First-principles data

Task: estimate the HSE06 + spin-orbit coupling result for valence-band holes in monoclinic CdCu2GeTe3Se in Cm, No. 8.
Answer: maximum PF/τ at 300 K with a Seebeck coefficient of at least 100 μV/K in magnitude 4.2 ×10¹⁰ W/(m K² s), maximum PF/τ at 600 K with a Seebeck coefficient of at least 100 μV/K in magnitude 17 ×10¹⁰ W/(m K² s) and maximum PF/τ at 900 K with a Seebeck coefficient of at least 100 μV/K in magnitude 36 ×10¹⁰ W/(m K² s)

Q: What does r²SCAN give for AgGa5S8 in P-42m?
A: The highest phonon frequency ω_max is 404 1/cm, the maximum longitudinal phonon frequency at the Gamma point is 396 1/cm, the DOS-weighted average phonon frequency ωav is 221 1/cm, the Debye temp. (from avg. phonon frequency) is 423 K, the largest frequency gap in the phonon band structure is 17 1/cm and the vibrational energy at 0 K is 41.0 meV per atom.

Task: estimate the r²SCAN result for Be2SnSiAs4 in I-4.
Answer: average on-site force constant of Be 121 N/m, average on-site force constant of Sn 193 N/m, average on-site force constant of Si 208 N/m and average on-site force constant of As 178 N/m

Q: What does r²SCAN give for orthorhombic Ni3Y2Si5 in Ibam, No. 72?
A: The density of states at the Fermi level is 0.25 per eV per atom.

Q: What does r²SCAN give for a Ta substitutional on Zr paired with a H interstitial defect in monoclinic zirconium(IV) oxide?
A: The (2+/0) charge transition level above the VBM is 2.95 eV and the (0/1-) charge transition level above the VBM is 4.18 eV.

Q: What does r2SCAN+rVV10 give for trigonal La2NF2 in P-3m1, No. 164?
A: The bulk modulus B0 is 111 GPa.

Q: What does r2SCAN + spin-orbit coupling give for orthorhombic Li2CsI2Cl in Cmcm, No. 63?
A: The hole-band spin splitting is 0.00 meV, the coefficient α of the SOC-induced valence-band spin splitting is 0.00 eV Å, the CB spin splitting is 0.00 meV and the conduction-band spin-splitting coefficient α is 0.00 eV Å.

Q: What does r²SCAN give for cubic ordered Mg0.75Zn0.25O in P-43m, No. 215 (at a temperature of 600 K)?
A: The median mean free path of heat-carrying phonons is 24 nm, the median speed of heat-carrying phonons is 4.3 km s⁻¹ and the median relaxation time of heat-carrying phonons is 6.2 ps.